Simulation summary

According to DFT (r2SCAN), Sr₆RhRu₂O₁₂ [C2/m] has an energy above the hull (EAH) of 0.0 meV atom⁻¹, a cohesive energy per atom of 5.32 eV/atom, a DOS at the Fermi level of 0.08 per eV per atom, a bare Sommerfeld coefficient of 4.0 mJ/(mol K²) and a crystal density of 5.90 g cm⁻³.

According to DFT (r2SCAN), SrPd₃As₂ [C2/m] has an energy above the hull (EAH) of 0.0 meV atom⁻¹, a cohesive energy per atom of 4.09 eV/atom, a DOS at the Fermi level of 0.44 per eV per atom, a bare Sommerfeld coefficient of 6.18 mJ/(mol K²) and a crystal density of 8.18 g cm⁻³.

According to r²SCAN+U, CuMn₃O₈ [R3̄m] has an energy above the hull (EAH) of 141 meV atom⁻¹, a DOS at the Fermi level of 0.06 per eV per atom, a bare Sommerfeld coefficient of 1.7 mJ/(mol K²) and a crystal density of 4.50 g cm⁻³.

At the DFT (r2SCAN) level, La₈IrZn₂ [C2/m] shows an energy above the hull (EAH) of 40 meV atom⁻¹, a cohesive energy per atom of 4.06 eV/atom, a DOS at the Fermi level of 0.84 per eV per atom, a bare Sommerfeld coefficient of 21.9 mJ/(mol K²), a crystal density of 7.09 g cm⁻³ and a formation energy with SOC of -0.282 eV/atom.

According to DFT (r2SCAN), ScCuAl5 [P4/mmm] has an energy above the hull (EAH) of 54 meV atom⁻¹, a cohesive energy per atom of 4.01 eV/atom, a DOS at the Fermi level of 0.28 per eV per atom, a bare Sommerfeld coefficient of 4.55 mJ/(mol K²) and a crystal density of 3.49 g cm⁻³.

At the DFT (r2SCAN) level, Au₅Zn₃ [Cmmm] shows an energy above the hull (EAH) of 11 meV atom⁻¹, a cohesive energy per atom of 2.87 eV/atom, a DOS at the Fermi level of 0.25 per eV per atom, a bare Sommerfeld coefficient of 4.64 mJ/(mol K²), a crystal density of 15.14 g cm⁻³ and a formation energy with SOC of -0.190 eV/atom.

According to DFT (r2SCAN), ScMg₃Pd₄ [P4/mmm] has an energy above the hull (EAH) of 0.0 meV atom⁻¹, a cohesive energy per atom of 3.97 eV/atom, a DOS at the Fermi level of 0.34 per eV per atom, a bare Sommerfeld coefficient of 6.40 mJ/(mol K²) and a crystal density of 6.93 g cm⁻³.

According to DFT (r2SCAN), La6GeSi2 [Immm] has an energy above the hull (EAH) of 55 meV atom⁻¹, a cohesive energy per atom of 4.69 eV/atom, a DOS at the Fermi level of 0.90 per eV per atom, a bare Sommerfeld coefficient of 19.17 mJ/(mol K²) and a crystal density of 5.95 g cm⁻³.

According to DFT (r2SCAN), HfCuGeAs [P4/nmm] has an energy above the hull (EAH) of 19 meV atom⁻¹, a cohesive energy per atom of 4.81 eV/atom, a DOS at the Fermi level of 0.13 per eV per atom, a bare Sommerfeld coefficient of 1.20 mJ/(mol K²), a crystal density of 9.89 g cm⁻³ and a formation energy with SOC of -0.554 eV/atom.

According to DFT (r2SCAN), Sc₆RhAu₅ [Cmmm] has an energy above the hull (EAH) of 24 meV atom⁻¹, a cohesive energy per atom of 4.77 eV/atom, a DOS at the Fermi level of 0.60 per eV per atom, a bare Sommerfeld coefficient of 16.8 mJ/(mol K²), a crystal density of 9.91 g cm⁻³ and a formation energy with SOC of -0.904 eV/atom.

According to DFT (r2SCAN), Mg₄PdGa [I422] has an energy above the hull (EAH) of 0.0 meV atom⁻¹, a cohesive energy per atom of 2.66 eV/atom, a DOS at the Fermi level of 0.31 per eV per atom, a bare Sommerfeld coefficient of 4.32 mJ/(mol K²) and a crystal density of 3.95 g cm⁻³.

At the DFT (r2SCAN) level, Hf₅Ru₄Ir [P4/mmm] shows an energy above the hull (EAH) of 22 meV atom⁻¹, a cohesive energy per atom of 7.29 eV/atom, a DOS at the Fermi level of 0.30 per eV per atom, a bare Sommerfeld coefficient of 7.2 mJ/(mol K²), a crystal density of 14.58 g cm⁻³ and a formation energy with SOC of -0.890 eV/atom.

At the DFT (r2SCAN) level, YNiAl₄Ge₂ [R3̄m] shows an energy above the hull (EAH) of 0.0 meV atom⁻¹, a cohesive energy per atom of 4.42 eV/atom, a DOS at the Fermi level of 0.15 per eV per atom, a bare Sommerfeld coefficient of 2.88 mJ/(mol K²) and a crystal density of 4.51 g cm⁻³.

According to DFT (r2SCAN), ScSi [Pnma] has an energy above the hull (EAH) of 6 meV atom⁻¹, a cohesive energy per atom of 5.21 eV/atom, a DOS at the Fermi level of 0.45 per eV per atom, a bare Sommerfeld coefficient of 2.12 mJ/(mol K²) and a crystal density of 3.36 g cm⁻³. Experimentally, ScSi (Cmcm) has a density of 3.363 g/cm³ (X-ray).

At the DFT (r2SCAN) level, Y₄Al₃Si [Imm2] shows an energy above the hull (EAH) of 5 meV atom⁻¹, a cohesive energy per atom of 4.59 eV/atom, a DOS at the Fermi level of 0.49 per eV per atom, a bare Sommerfeld coefficient of 9.28 mJ/(mol K²) and a crystal density of 3.99 g cm⁻³.

At the DFT (r2SCAN) level, Sr₂AgIn₁₂ [P4/nbm] shows an energy above the hull (EAH) of 0.0 meV atom⁻¹, a cohesive energy per atom of 2.65 eV/atom, a DOS at the Fermi level of 0.36 per eV per atom, a bare Sommerfeld coefficient of 12.8 mJ/(mol K²) and a crystal density of 6.65 g cm⁻³.

At the DFT (r2SCAN) level, Y₄ScAl₅ [P4/mmm] shows an energy above the hull (EAH) of 43 meV atom⁻¹, a cohesive energy per atom of 4.29 eV/atom, a DOS at the Fermi level of 0.34 per eV per atom, a bare Sommerfeld coefficient of 8.0 mJ/(mol K²) and a crystal density of 3.95 g cm⁻³.

At the DFT (r2SCAN) level, La₂CoPt [Amm2] shows an energy above the hull (EAH) of 132 meV atom⁻¹, a cohesive energy per atom of 5.12 eV/atom, a DOS at the Fermi level of 0.58 per eV per atom, a bare Sommerfeld coefficient of 5.48 mJ/(mol K²), a crystal density of 9.13 g cm⁻³ and a formation energy with SOC of -0.540 eV/atom.

At the DFT (r2SCAN) level, ordered ScSe₀.₂₅S₀.₇₅ [Cmmm] shows an energy above the hull (EAH) of 32 meV atom⁻¹, a cohesive energy per atom of 5.48 eV/atom, a DOS at the Fermi level of 0.46 per eV per atom, a bare Sommerfeld coefficient of 2.18 mJ/(mol K²) and a crystal density of 4.01 g cm⁻³.

According to DFT (r2SCAN), B27-TiB has an energy above the hull (EAH) of 0.0 meV atom⁻¹, a cohesive energy per atom of 6.33 eV/atom, a DOS at the Fermi level of 0.45 per eV per atom, a bare Sommerfeld coefficient of 2.14 mJ/(mol K²) and a crystal density of 4.60 g cm⁻³. As measured, TiB (Pnma) has a cohesive energy of 279 kcal/mol (298 K), a Sommerfeld coefficient of 2.96 mJ/(mol K²) and a density of 4.5 g/cm³.

According to DFT (r2SCAN), Fe₂CoRuP₂ [Pmc2₁] has an energy above the hull (EAH) of 18 meV atom⁻¹, a cohesive energy per atom of 4.94 eV/atom, a DOS at the Fermi level of 0.54 per eV per atom, a bare Sommerfeld coefficient of 7.62 mJ/(mol K²) and a crystal density of 8.18 g cm⁻³.

According to r²SCAN+U+rVV10, Cs₂NaMnI₆ [P3̄m1] has an energy above the hull (EAH) of 52 meV atom⁻¹, a DOS at the Fermi level of 0.18 per eV per atom, a bare Sommerfeld coefficient of 4.3 mJ/(mol K²), a crystal density of 4.54 g cm⁻³ and a formation energy with SOC of -1.234 eV/atom.

At the DFT (r2SCAN) level, Y2PdGa7 [P4mm] shows an energy above the hull (EAH) of 43 meV atom⁻¹, a cohesive energy per atom of 3.80 eV/atom, a DOS at the Fermi level of 0.22 per eV per atom, a bare Sommerfeld coefficient of 5.2 mJ/(mol K²) and a crystal density of 6.82 g cm⁻³.

According to DFT (r2SCAN), SrNiPdAs₂ [I4/mmm] has an energy above the hull (EAH) of 0.0 meV atom⁻¹, a cohesive energy per atom of 4.07 eV/atom, a DOS at the Fermi level of 0.45 per eV per atom, a bare Sommerfeld coefficient of 5.30 mJ/(mol K²) and a crystal density of 7.28 g cm⁻³.